Simulation summary

DD-RSH-CAM run on C6H7N3O3 in P212121, N vacancy, site 4a at 0.19 0.93 0.87 finished: (1+/0) charge transition level above the VBM = 2.20 eV, (1+/0) charge transition level below the CBM = 5.64 eV, (0/1-) charge transition level above the VBM = 5.40 eV, (0/1-) charge transition level below the CBM = 2.44 eV
HSE06 hybrid DFT run on IrSbP in P21/c, silicon substitutional on phosphorus (Si_P) finished: (0/1-) charge transition level above the VBM = 0.01 eV, (0/1-) charge transition level below the CBM = 1.45 eV
r²SCAN+rVV10 with HSE06 band edges run on HgIn4As4Se in R3m, selenium-on-arsenic antisite defect (Se_As), on the 3a site, fractional coordinates 0, 0, 0.05 (remark: Its formation energy is below zero at every Fermi level, so either the crystal takes up this defect in bulk, or a competing phase that would limit it isn't listed) finished: (1+/0) charge transition level above the VBM = 0.30 eV, (1+/0) charge transition level below the CBM = 0.00 eV
r²SCAN with HSE06 band edges run on strontium indium tantalum oxide (Sr2InTaO6) in P21/c, lanthanum substitutional on strontium (La_Sr) finished: (1+/0) charge transition level above the VBM = 4.98 eV, (1+/0) charge transition level below the CBM = 0.86 eV
HSE06 hybrid DFT run on non-crystalline SrTiO (atomic ratio Sr:Ti:O = 20:20:60), barium substitutional on strontium (Ba_Sr), ⟨…⟩ over sites (remark: this method failed its lab check; a learned potential made the glass; the carrier often lies away from the defect) finished: (0/1-) charge transition level above the VBM = 4.05 eV, (0/1-) charge transition level below the CBM = 0.75 eV
r²SCAN+rVV10 with HSE06 band edges run on CdSbP in C2, Si on P's site finished: (0/1-) charge transition level above the VBM = 0.01 eV, (0/1-) charge transition level below the CBM = 0.71 eV
DD-RSH-CAM run on ordered Hg0.5Cd0.5S in Pmn21, sulfur-on-mercury antisite defect (S_Hg) (remark: further charges may be stable) finished: (3+/2+) charge transition level above the VBM = 0.32 eV, (3+/2+) charge transition level below the CBM = 1.28 eV, (2+/1+) charge transition level above the VBM = 0.41 eV, (2+/1+) charge transition level below the CBM = 1.19 eV, (1+/0) charge transition level above the VBM = 0.88 eV, (1+/0) charge transition level below the CBM = 0.72 eV
HSE06 hybrid DFT run on terbium erbium silver selenide (TbErAg2Se4) in Cmm2, strontium substitutional on silver (Sr_Ag) (remark: 4f levels left out) finished: (1+/0) charge transition level above the VBM = 1.80 eV, (1+/0) charge transition level below the CBM = 0.02 eV
HSE06 hybrid DFT run on delta-germanium disulfide, chromium substitutional on germanium (Cr_Ge) finished: (1+/0) charge transition level above the VBM = 0.16 eV, (1+/0) charge transition level below the CBM = 3.20 eV, (0/1-) charge transition level above the VBM = 1.75 eV, (0/1-) charge transition level below the CBM = 1.61 eV, (1-/2-) charge transition level above the VBM = 3.17 eV, (1-/2-) charge transition level below the CBM = 0.18 eV
HSE06 hybrid DFT run on Zn2SiO4-III in Pnma, interstitial H finished: (1+/1-) charge transition level above the VBM = 4.44 eV, (1+/1-) charge transition level below the CBM = 0.26 eV
r²SCAN with HSE06 band edges run on strontium zinc oxide (Sr2ZnO3) in Pnma, strontium vacancy (V_Sr), crystallographic site 4c, frac. coords. [0.22, 0.25, 0.95] finished: (2+/1+) charge transition level above the VBM = 0.31 eV, (2+/1+) charge transition level below the CBM = 3.99 eV, (1-/2-) charge transition level above the VBM = 1.23 eV, (1-/2-) charge transition level below the CBM = 3.07 eV
DD-RSH-CAM run on ordered Cd0.25Zn0.75Se in Amm2, aluminum substitutional on zinc (Al_Zn), 4e site (0.5, 0.25, 0.25) finished: (1+/0) charge transition level above the VBM = 2.59 eV, (1+/0) charge transition level below the CBM = 0.02 eV